{"compound": "Ru2 S3 Sb1", "space_group": "C2/m", "method": "r2SCAN+rVV10", "ρ_calc [g cm⁻³]": 6.81, "signed distance to the hull of all other phases (positive above) [meV per atom]": 85, "E_coh per atom [eV/atom]": 4.80}